DFT results

* monoclinic Y₃RhCu₃ [No. 12]: r²SCAN volume 20.2 Å³/atom
* cubic Zn₃GeN [No. 221]: WC volume 14.1 Å³/atom
* tetragonal IrCo [No. 141]: PBEsol+DMFT largest lasting moment of a d shell in the paramagnet 0.400 μB, largest instantaneous moment of a d shell 1.533 μB
* orthorhombic Ti₂GaGe₃ [No. 38], +2.4% biaxial strain parallel to (001): GGA-PBEsol (remark: without LO-TO splitting) highest zone-center phonon frequency 275 cm-1
* orthorhombic TcNi₂B₂ [No. 59], (001) face, treated as non-magnetic: r²SCAN surface energy 2.34 J/m2
* orthorhombic Fe₃Co₅ [No. 65]: r²SCAN interband ε2 (3 eV) 20, interband ε2 (5 eV) 4.6
* orthorhombic Hf₂Sn [No. 65]: r2SCAN-L (remark: doubtful: it includes the strain energy of another functional's geometry) formation energy -0.26 eV/atom
* monoclinic La₂TiVO₆ [No. 14], (010) face, O-terminated, with O and La beneath: r2SCAN+U moment within spheres of topmost atoms (V) 2.04 μB
* rhombohedral lanthanum aluminate (011̄2)/silver zinc tin sulfide (001): r2SCAN+rVV10 shortest distance across 2.16 Å
* cubic Li₃Ag₂Ge₃ [No. 224]: r²SCAN shear modulus 26.2 GPa, Young's modulus 69.4 GPa, Poisson ratio 0.32, density 5.82 g/cm³, hydrostatic bulk modulus 64.9 GPa, universal anisotropy index 0.82
* rhombohedral K₄ZnP₂ [No. 166]: r2SCAN+rVV10 and r2SCAN strongest infrared line 423 cm-1, strongest infrared line's intensity 532 km/mol, total infrared intensity 1289 km/mol, highest polar longitudinal frequency 449 cm-1
* Ba2PtO3 [Immm]: HSE06 + spin-orbit coupling undoped Seebeck coefficient (900 K) -674 μV/K
* hexagonal TmAuGe [No. 186]: r2SCAN + spin-orbit coupling (remark: The undoped crystal's own electrons and holes change the coefficient by 10 μV/K or more up to 10²⁰ per cm³ at 300 K, up to 10²⁰ at 600 K and up to 10²⁰ at 900 K, and the second set's often at heavier doping and lower temperature too. Those values, of which some even have their sign reversed, hang on the overlap, and on giving electrons and holes the same relaxation time. r2SCAN can close a real gap) undoped conductivity over relaxation time (a, 300 K) 34 ×10¹⁸ per Ω m s, undoped conductivity over relaxation time (a, 600 K) 39 ×10¹⁸ per Ω m s, undoped conductivity over relaxation time (a, 900 K) 45 ×10¹⁸ per Ω m s, undoped conductivity over relaxation time (c, 300 K) 13 ×10¹⁸ per Ω m s, undoped conductivity over relaxation time (c, 600 K) 16 ×10¹⁸ per Ω m s, undoped conductivity over relaxation time (c, 900 K) 21 ×10¹⁸ per Ω m s
* orthorhombic Cs₂KInBi₂ [No. 72]: r2SCAN+rVV10 field gradient Vzz (Bi) -60.9 ×10²¹ V/m², field gradient's asymmetry (Bi) 0.09, quadrupole coupling size (Bi) 621 MHz, highest NQR line (Bi) 104 MHz
* tetragonal NbGa₃ [No. 139]: r²SCAN electron phonon coupling lambda 0.11, three lowest branches share of lambda 19 %, superconducting temperature 0.00 K, superconducting temperature anisotropic 0.00 K, Sommerfeld coefficient with phonon enhancement 1.7 mJ/(K² mol of formula units), states of both spins at Fermi level 0.16 per eV per atom
* monoclinic CsTl₂U₃Se₈ [No. 8]: r2SCAN+rVV10 electrons per atom (filled shells, U 5f) 2.8, band centre from the Fermi level (filled shells, U 5f) -0.95 eV, electrons per atom (filled shells, Se 4p) 4.4, band centre from the Fermi level (filled shells, Se 4p) -2.33 eV
* Mg6Pt2Au [P-3m1]: r²SCAN reflectance (450 nm) 64 %, reflectance (550 nm) 70 %, reflectance (633 nm) 75 %, reflectance (650 nm) 75 %
* monoclinic Gd₂RuSi₂ [No. 12]: r²SCAN formation energy -0.86 eV/atom
* hexagonal Sm₃CuGeS₇ [No. 173]: r²SCAN formation energy -1.71 eV/atom
* hexagonal YAlCO [No. 186]: r²SCAN largest shear thickness coupling k2 6.9 %, largest clamped film e31f 1.21 C/m², largest harvesting figure 10.3 GPa
* trigonal Na₂PdC₂ [No. 164]: r2SCAN + spin-orbit coupling (remark: The undoped crystal's own electrons and holes change the coefficient by 10 μV/K or more up to 10¹⁹ per cm³ at 900 K, and the second set's often at heavier doping and lower temperature too. Those values hang on the gap, and on giving electrons and holes the same relaxation time. r2SCAN usually makes a gap too narrow. HSE06 gives these bands a gap of 1.49 eV) undoped Seebeck coefficient with scattering by density of states (600 K) -794 μV/K, undoped Seebeck coefficient with scattering by density of states (900 K) -538 μV/K
* Sr5CaTe6 [C2/m], at 300 K: r2SCAN+rVV10 lattice thermal conductivity within one 100 nm grain (a) 4.7 W/(m K), lattice thermal conductivity within one 100 nm grain (b) 4.0 W/(m K), lattice thermal conductivity within one 100 nm grain (c) 4.7 W/(m K)
* NiTiₓMn₁₋ₓO₃ (x = 0.5) [No. 148], randomly substituted solid solution: r2SCAN+U formation energy -2.06 eV/atom
* KBiF4 [P4/mmm]: r²SCAN net magnetic moment 0.00 μB/atom
* rhombohedral Ba₆Y₂W₃O₁₈ [No. 166], temperature: 300 K: r²SCAN lattice thermal conductivity within one 100 nm grain (a) 1.9 W/(m K), lattice thermal conductivity within one 100 nm grain (b) 1.9 W/(m K), lattice thermal conductivity within one 100 nm grain (c) 1.2 W/(m K)
* orthorhombic CoGe [No. 62]: PET-OMat-S (machine-learned potential) volume 13.3 Å³/atom
* AgPtO2 [P2/m], interstitial H, in equilibrium with the phases into which the crystal would decompose: r2SCAN with HSE06 band edges (remark: further charges may be stable) formation energy with Fermi level at valence band top (charge +1) 0.34 eV, formation energy with Fermi level at valence band top (charge -1) 3.45 eV
* CuCoCl3 [C2/m]: r2SCAN+U+rVV10 mean Bader charge (Cu) 0.69 e, mean Bader charge (Co) 1.19 e, mean Bader charge (Cl) -0.63 e
* monoclinic BaGa₇ [No. 12]: r²SCAN mean Bader charge (Ba) 1.27 e, mean Bader charge (Ga) -0.18 e
* (NH4)2Ni(H2P2O7)2·2H2O [P-1]: r2SCAN+U+rVV10 energy above hull 0.0 meV/atom, density 2.28 g/cm³
* rhombohedral BaNi₂V₂O₈ [No. 148], (011̄2) face, O-terminated, with Ni beneath, from the bulk band edges: HSE surface electron affinity 3.25 eV
* orthorhombic Rb₂TcF₇ [No. 59]: r²SCAN formation energy -2.72 eV/atom